monoclinic HgCdSeS (Cc, monoclinic)
functional: WC
cell volume (16 atoms): 432.4 Å³
volume per atom: 27.02 Å³